With r²SCAN, we obtain for zirconium cobalt zinc boride (Zr₂Co₅ZnB₂) [P4/mbm, tetragonal] a field gradient Vzz (Zr) of -6.45 ×10²¹ V/m², a field gradient's asymmetry (Zr) of 0.48, a quadrupole coupling size (Zr) of 27.4 MHz, a highest NQR line (Zr) of 7.90 MHz, a field gradient Vzz (Zn) of 1.90 ×10²¹ V/m² and a field gradient's asymmetry (Zn) of 0.00.

With r²SCAN, we obtain for CaYb(CN$_2$)Cl$_2$ [Cm] a field gradient Vzz (C) of -4.20 ×10²¹ V/m² and a field gradient's asymmetry (C) of 0.05.

Calculations on Ag$_3$Cd$_2$Cl$_8$ [C2/m] with r2SCAN+rVV10 yield a field gradient Vzz (Cd) of 3.35 ×10²¹ V/m² and a field gradient's asymmetry (Cd) of 0.57.

Calculations on Ba$_2$SiTe$_2$Se$_2$ [P2$_1$/m] with r2SCAN+rVV10 yield a field gradient Vzz (Si) of 0.78 ×10²¹ V/m², a field gradient's asymmetry (Si) of 0.79, a field gradient Vzz (Se) of 24.8 ×10²¹ V/m² and a field gradient's asymmetry (Se) of 0.04.

Calculations on Rh$_2$SnBi [Pmc2$_1$] with r²SCAN yield a field gradient Vzz (Sn) of 12.8 ×10²¹ V/m², a field gradient's asymmetry (Sn) of 0.56, a field gradient Vzz (Bi) of 20.9 ×10²¹ V/m², a field gradient's asymmetry (Bi) of 0.84, a quadrupole coupling size (Bi) of 213 MHz and a highest NQR line (Bi) of 33.3 MHz.

Calculations on Ba2LaInTe4 [P2/m] with r2SCAN+rVV10 yield a field gradient Vzz (La) of -5.99 ×10²¹ V/m², a field gradient's asymmetry (La) of 0.41, a quadrupole coupling size (La) of 29.8 MHz, a highest NQR line (La) of 6.29 MHz, a field gradient Vzz (In) of 0.72 ×10²¹ V/m² and a field gradient's asymmetry (In) of 0.27.

Calculations on SrSbF [P2$_1$/m] with r2SCAN+rVV10 yield a field gradient Vzz (Sr) of 0.79 ×10²¹ V/m², a field gradient's asymmetry (Sr) of 0.65, a quadrupole coupling size (Sr) of 5.85 MHz, a highest NQR line (Sr) of 0.941 MHz, a field gradient Vzz (Sb) of -46.6 ×10²¹ V/m² and a field gradient's asymmetry (Sb) of 0.10.

Calculations on Fr$_3$Lu(PO$_4$)$_2$ [P$\bar{3}$m1] with r²SCAN yield a field gradient Vzz (Lu) of 14.2 ×10²¹ V/m², a field gradient's asymmetry (Lu) of 0.00, a quadrupole coupling size (Lu) of 1195 MHz, a highest NQR line (Lu) of 256 MHz, a field gradient Vzz (P) of -1.71 ×10²¹ V/m² and a field gradient's asymmetry (P) of 0.00.

With r²SCAN, we obtain for Ba$_2$Pd$_6$SnP [R$\bar{3}$m] a field gradient Vzz (P) of 2.35 ×10²¹ V/m² and a field gradient's asymmetry (P) of 0.00.

With r²SCAN, we obtain for MnZn$_6$Ga [Amm2] a field gradient Vzz (Mn) of -0.77 ×10²¹ V/m², a field gradient's asymmetry (Mn) of 0.17, a quadrupole coupling size (Mn) of 6.14 MHz, a highest NQR line (Mn) of 1.83 MHz, a field gradient Vzz (Ga) of 3.01 ×10²¹ V/m² and a field gradient's asymmetry (Ga) of 0.30.

With r²SCAN, we obtain for ZrAu$_9$ [C2/m] a field gradient Vzz (Zr) of 2.76 ×10²¹ V/m², a field gradient's asymmetry (Zr) of 0.81, a quadrupole coupling size (Zr) of 11.7 MHz and a highest NQR line (Zr) of 3.20 MHz.

With r²SCAN, we obtain for Ta$_5$NbIr$_2$ [P$\bar{4}$m2] a field gradient Vzz (Nb) of 8.17 ×10²¹ V/m², a field gradient's asymmetry (Nb) of 0.00, a quadrupole coupling size (Nb) of 63.2 MHz and a highest NQR line (Nb) of 10.5 MHz.

Calculations on Mo$_2$FeNi$_3$ [P6$_3$/mmc] with r²SCAN yield a field gradient Vzz (Ni) of 0.79 ×10²¹ V/m², a field gradient's asymmetry (Ni) of 0.95, a quadrupole coupling size (Ni) of 3.11 MHz and a highest NQR line (Ni) of 1.77 MHz.

With r²SCAN, we obtain for Ac3Re2O10 [C2/m] a field gradient Vzz (Re) of 16.4 ×10²¹ V/m², a field gradient's asymmetry (Re) of 0.02, a quadrupole coupling size (Re) of 771 MHz and a highest NQR line (Re) of 231 MHz.

Calculations on La$_5$RhAu$_2$ [Pbam] with r²SCAN yield a field gradient Vzz (Rh) of -4.27 ×10²¹ V/m² and a field gradient's asymmetry (Rh) of 0.51.

With r²SCAN, we obtain for Hf$_4$NbIn$_3$ [P4/mmm] a field gradient Vzz (Nb) of 13.7 ×10²¹ V/m², a field gradient's asymmetry (Nb) of 0.00, a quadrupole coupling size (Nb) of 106 MHz and a highest NQR line (Nb) of 17.7 MHz.

Calculations on CaMgSi2 [Pnma] with r²SCAN yield a field gradient Vzz (Ca) of -1.46 ×10²¹ V/m², a field gradient's asymmetry (Ca) of 0.93, a quadrupole coupling size (Ca) of 1.44 MHz, a highest NQR line (Ca) of 0.280 MHz, a field gradient Vzz (Mg) of 0.57 ×10²¹ V/m² and a field gradient's asymmetry (Mg) of 0.72.

Calculations on SnGeO$_4$ [Cmmm] with r²SCAN yield a field gradient Vzz (Sn) of -2.90 ×10²¹ V/m², a field gradient's asymmetry (Sn) of 0.50, a field gradient Vzz (Ge) of 4.19 ×10²¹ V/m², a field gradient's asymmetry (Ge) of 0.16, a quadrupole coupling size (Ge) of 19.9 MHz and a highest NQR line (Ge) of 3.31 MHz.

Calculations on LaMgPt2Si2 [P-3m1] with r²SCAN yield a field gradient Vzz (La) of -4.13 ×10²¹ V/m², a field gradient's asymmetry (La) of 0.00, a quadrupole coupling size (La) of 20.6 MHz, a highest NQR line (La) of 4.41 MHz, a field gradient Vzz (Mg) of 0.70 ×10²¹ V/m² and a field gradient's asymmetry (Mg) of 0.00.

With r2SCAN+rVV10, we obtain for Dy$_7$C$_2$OI$_{12}$ [P$\bar{1}$] a field gradient Vzz (O) of 1.47 ×10²¹ V/m², a field gradient's asymmetry (O) of 0.16, a quadrupole coupling size (O) of 0.909 MHz and a highest NQR line (O) of 0.271 MHz.

Calculations on Sr4Bi6O19 [I23] with r²SCAN yield a field gradient Vzz (Sr) of -2.97 ×10²¹ V/m², a field gradient's asymmetry (Sr) of 0.00, a quadrupole coupling size (Sr) of 21.9 MHz, a highest NQR line (Sr) of 3.65 MHz, a field gradient Vzz (Bi) of -6.50 ×10²¹ V/m² and a field gradient's asymmetry (Bi) of 0.77.

With r²SCAN, we obtain for RaLaMgRuO$_6$ [I$\bar{4}$] a field gradient Vzz (Ra) of -11.9 ×10²¹ V/m², a field gradient's asymmetry (Ra) of 0.11, a field gradient Vzz (La) of -10.9 ×10²¹ V/m², a field gradient's asymmetry (La) of 0.02, a quadrupole coupling size (La) of 54.5 MHz and a highest NQR line (La) of 11.7 MHz.

With r²SCAN, we obtain for perovskite CaRhO$_3$ a field gradient Vzz (Ca) of -2.40 ×10²¹ V/m², a field gradient's asymmetry (Ca) of 0.01, a quadrupole coupling size (Ca) of 2.36 MHz, a highest NQR line (Ca) of 0.507 MHz, a field gradient Vzz (Rh) of 7.24 ×10²¹ V/m² and a field gradient's asymmetry (Rh) of 0.51.

With r2SCAN+rVV10, we obtain for Sr$_3$GaO [Pm$\bar{3}$m] a field gradient Vzz (Sr) of -9.26 ×10²¹ V/m², a field gradient's asymmetry (Sr) of 0.00, a quadrupole coupling size (Sr) of 68.3 MHz, a highest NQR line (Sr) of 11.4 MHz, a field gradient Vzz (Ga) of 3.49 ×10²¹ V/m² and a field gradient's asymmetry (Ga) of 0.00.

Calculations on Ti$_5$Ge$_3$N [P6$_3$/mcm] with r²SCAN yield a field gradient Vzz (Ge) of -10.5 ×10²¹ V/m², a field gradient's asymmetry (Ge) of 0.95, a quadrupole coupling size (Ge) of 49.6 MHz, a highest NQR line (Ge) of 7.63 MHz, a field gradient Vzz (N) of -1.31 ×10²¹ V/m² and a field gradient's asymmetry (N) of 0.00.

With r2SCAN+rVV10, we obtain for SrRhPdBi$_2$ [P2$_1$/m] a field gradient Vzz (Pd) of 3.71 ×10²¹ V/m², a field gradient's asymmetry (Pd) of 0.78, a quadrupole coupling size (Pd) of 59.2 MHz and a highest NQR line (Pd) of 16.2 MHz.

With r²SCAN, we obtain for Au$_4$Zn$_4$Sn [I4/m] a field gradient Vzz (Zn) of 1.85 ×10²¹ V/m², a field gradient's asymmetry (Zn) of 0.22, a quadrupole coupling size (Zn) of 5.46 MHz, a highest NQR line (Zn) of 1.62 MHz and a field gradient's asymmetry (Sn) of 0.00.

Calculations on MoZnSn$_4$ [I4/mcm] with r²SCAN yield a field gradient Vzz (Mo) of 1.77 ×10²¹ V/m², a field gradient's asymmetry (Mo) of 0.00, a quadrupole coupling size (Mo) of 0.943 MHz, a highest NQR line (Mo) of 0.283 MHz, a field gradient Vzz (Zn) of -9.25 ×10²¹ V/m² and a field gradient's asymmetry (Zn) of 0.00.

Calculations on C6H7CdI2NO [P-1] with r2SCAN+rVV10 yield a field gradient Vzz (O) of 26.2 ×10²¹ V/m², a field gradient's asymmetry (O) of 0.42, a quadrupole coupling size (O) of 16.2 MHz and a highest NQR line (O) of 4.71 MHz.

Calculations on Sc$_3$Pd$_{12}$Zn [P4/mmm] with r²SCAN yield a field gradient Vzz (Zn) of 0.01 ×10²¹ V/m².

Calculations on Ca$_2$ZnPN [P2$_1$/m] with r²SCAN yield a field gradient Vzz (N) of 2.46 ×10²¹ V/m², a field gradient's asymmetry (N) of 0.66, a quadrupole coupling size (N) of 1.22 MHz and a highest NQR line (N) of 1.11 MHz.

With r²SCAN, we obtain for Ac$_2$Au$_4$ZnSi$_3$ [P$\bar{4}$m2] a field gradient Vzz (Ac) of 9.88 ×10²¹ V/m², a field gradient's asymmetry (Ac) of 0.83, a field gradient Vzz (Zn) of -2.40 ×10²¹ V/m², a field gradient's asymmetry (Zn) of 0.00, a quadrupole coupling size (Zn) of 7.09 MHz and a highest NQR line (Zn) of 2.13 MHz.